Computed values

Formula; Symmetry; Method; Result
CuZr2Y; P4mm; DFT-LDA; "unit cell volume 82.29 Å³; number of atoms in the cell 4"
Ga6AlP3Bi4; R3m; PET-OMAD-S (machine-learned potential); "unit cell volume (hexagonal axes, Z = 3) 1104 Å³; volume per atom 26.29 Å³"
MgIrNiIn; F-43m; PET-OMat-S (machine-learned potential); cell volume (Z = 4) 249.7 Å³
Cd4S2SeTe; Cm; DFT (r2SCAN); unit cell volume (16 atoms) 456.4 Å³
ScNi4Ga; F-43m; N12; unit cell volume (Z = 4) 298.0 Å³
hcp magnesium; P6_3/mmc; PET-MAD-S 1.6 (machine-learned potential); "unit cell volume (2 atoms) 45.53 Å³; volume per atom 22.77 Å³"
Mg3Fe3As4O16; P2_1/c; r²SCAN+U; cell volume (52 atoms) 647.4 Å³
zircon-type samarium vanadate; -; DFT (r2SCAN); "conventional cell volume (24 atoms) 336.7 Å³; volume per atom 14.03 Å³"
PtRu; P4/mmm; hybrid DFT (HSE06); "unit-cell volume 28.25 Å³; number of formula units Z 1"
magnesium chloride diammoniate; C2/m; r²SCAN+rVV10; "unit cell volume 241.8 Å³; number of formula units Z 2; volume per atom 10.99 Å³"
Pt6GeSi2; P-6; PET-OMat-S (machine-learned potential); "conventional cell volume 136.7 Å³; number of formula units Z 1"
lutetium; P6_3/mmc; DFT (PBEsol); unit cell volume (2 atoms) 55.05 Å³
NbAu3Te4; Ima2; DFT (PBEsol); "volume of the conventional unit cell (Z = 4) 862.7 Å³; volume per atom 26.96 Å³"
Ta3ZrC4; Pm-3m; DFT (r2SCAN); volume of the unit cell (8 atoms) 92.12 Å³
NaCsTe; P-6m2; r²SCAN+D3(BJ); "volume of the conventional unit cell 126.7 Å³; number of atoms in the cell 3"
BiInPd4Mn2; R-3m; DFT (r2SCAN); volume of the conventional unit cell (hexagonal axes, 24 atoms) 409.3 Å³
CdIrCa2C; P4/mmm; vdW-DF-cx; "volume of the conventional unit cell 98.40 Å³; number of atoms in the cell 5"
SnHgS2; Amm2; rVV10; "unit cell volume 193.6 Å³; number of atoms in the cell 8; volume per atom 24.20 Å³"
Cu2YMg; Fm-3m; DFT (r2SCAN); "cell volume V 289.8 Å³; number of atoms in the cell 16"
CdSb2; Pna2_1; DFT-LDA; "unit cell volume 405.4 Å³; number of atoms in the cell 12"
GeReF8; P4/mmm; DFT (r2SCAN); unit-cell volume (Z = 1) 122.0 Å³
In5Y3O12; Ia-3d; DFT (r2SCAN); volume of the conventional unit cell (Z = 8) 2198 Å³
zinc-blende CdS; F-43m; DFT (PBEsol); "volume of the unit cell 198.8 Å³; number of formula units Z 4"
Nb2S3; P-6m2; DFT (r2SCAN); "unit cell volume 184.7 Å³; number of atoms in the cell 10"
Li2VF6; P42/mnm; PBE+U; "volume of the unit cell 198.5 Å³; number of atoms in the cell 18"
Ag2S3; C2/c; hybrid DFT (HSE06); unit cell volume (20 atoms) 522.4 Å³
SnTiBa2O6; Fm-3m; AM05; "unit cell volume (40 atoms) 540.0 Å³; volume per atom 13.50 Å³"
PbSiC2; P63mc; PET-OMat-S (machine-learned potential); "cell volume V (Z = 2) 115.0 Å³; volume per atom 14.37 Å³"
Pd3Ti; Pmmn; DFT (r2SCAN); "volume of the unit cell 119.1 Å³; number of formula units Z 2; volume per atom 14.89 Å³"
Sn2Cu4S2Te3Se; P1; DFT (PBEsol); "unit-cell volume 289.3 Å³; number of atoms in the cell 12"
Ga4AlN5; R3m; DFT (PBE); "cell volume (hexagonal axes) 346.2 Å³; number of formula units Z 3"
antifluorite sodium sulfide; -; r²SCAN+rVV10; volume of the conventional unit cell (12 atoms) 272.6 Å³